DFT results

At the PET-MAD-S 1.6 (machine-learned potential) level, monoclinic NbTa2CN2 (#6) shows a cell volume V (Z = 1) of 70.33 Å³ and a volume per atom of 11.72 Å³. At the PET-MAD-S 1.6 (machine-learned potential) level, rhombohedral PbSiGe2 (#160) shows a cell volume V (hexagonal axes, Z = 3) of 317.5 Å³ and a volume per atom of 26.46 Å³. At the PBEsol level, orthorhombic Ni4PtIrSi6 (#25) shows a cell volume V (12 atoms) of 147.7 Å³ and a volume per atom of 12.31 Å³. According to r2SCAN, trigonal MoTa2 (#164) has a cell volume V of 102.5 Å³ and a number of atoms in the cell of 6. At the HSEsol level, tetragonal Fe4La3CaC4 (#107) shows a cell volume V (Z = 2) of 396.4 Å³. According to PBEsol, orthorhombic HgCdS2 (#31) has a cell volume V of 200.2 Å³ and a number of formula units Z of 2. At the r2SCAN level, trigonal ZnHgCd2Te4 (#156) shows a cell volume V of 269.1 Å³ and a number of atoms in the cell of 8. At the LDA level, cubic Zr3Te (#221) shows a cell volume V of 82.65 Å³ and a number of formula units Z of 1. According to GAM, InSbSe2 (R-3m) has a cell volume V (hexagonal axes, Z = 3) of 372.1 Å³. According to r²SCAN+D3, tetragonal V5Si3 has a cell volume V (Z = 4) of 403.5 Å³ and a volume per atom of 12.61 Å³. According to r2SCAN, wurtz-stannite MgCu2SiS4 has a cell volume V of 298.1 Å³ and a number of formula units Z of 2. At the optB88-vdW level, rhombohedral AuCa2P (#160) shows a cell volume V (hexagonal axes) of 320.6 Å³, a number of atoms in the cell of 12 and a volume per atom of 26.72 Å³.